{"formula": "Ti5MoMn4", "sg": "P4/mmm", "xc": "r2SCAN", "energy above hull (E_hull) [meV/atom]": 21, "E_coh [eV atom⁻¹]": 4.30, "electronic density of states at the Fermi level N(E_F) [per eV per atom]": 1.19, "γ_band [mJ/(mol K²)]": 28.0, "volumetric mass density [g/cm^3]": 6.11}
{"formula": "LaTiO3", "sg": "Imma", "case": "lattice parameters set to LaGaO3 values", "xc": "PBEsol+DMFT", "Sommerfeld coefficient γ [mJ/(mol K²)]": 8.195}
{"formula": "Tl2NiPtO6", "sg": "C2/m", "xc": "r²SCAN+U", "energy above hull (E_hull) [meV/atom]": 88, "electronic density of states at the Fermi level N(E_F) [per eV per atom]": 0.016, "γ_band [mJ/(mol K²)]": 0.4, "volumetric mass density [g/cm^3]": 10.67, "DFT+SOC formation energy [eV atom⁻¹]": -0.888}
{"formula": "Ca2Zn2Ga", "sg": "C2/c", "xc": "r2SCAN", "energy above hull (E_hull) [meV/atom]": 29, "E_coh [eV atom⁻¹]": 2.37, "electronic density of states at the Fermi level N(E_F) [per eV per atom]": 0.34, "γ_band [mJ/(mol K²)]": 4.05, "volumetric mass density [g/cm^3]": 4.19}
{"formula": "glassy SiBOxNy (Si:B = 68:32, O:N = 50:50)", "xc": "r²SCAN+rVV10", "remark": "a learned potential made the glass", "phonon contribution to the entropy at 300 K [k_B per atom]": 1.35, "zero-point vibrational energy (ZPVE) [meV/atom]": 117}
{"formula": "FePdP", "sg": "P4/nmm", "xc": "PBEsol+DMFT", "Sommerfeld coefficient γ [mJ/(mol K²)]": 12.372}
{"formula": "TlMnCl3", "sg": "Pnma", "xc": "r²SCAN+U+rVV10", "C_V at 50 K [J/(mol K)]": 52.5, "C_V at 100 K [J/(mol K)]": 90.5, "C_V at 200 K [J/(mol K)]": 114.0, "C_V at 298 K [J/(mol K)]": 119.5, "C_V at 600 K [J/(mol K)]": 123.5, "C_V at 1000 K [J/(mol K)]": 124.0}
{"formula": "Mg2PtSi2", "sg": "C2/m", "xc": "r2SCAN", "energy above hull (E_hull) [meV/atom]": 9, "E_coh [eV atom⁻¹]": 4.21, "electronic density of states at the Fermi level N(E_F) [per eV per atom]": 0.25, "γ_band [mJ/(mol K²)]": 2.95, "volumetric mass density [g/cm^3]": 5.82, "DFT+SOC formation energy [eV atom⁻¹]": -0.520}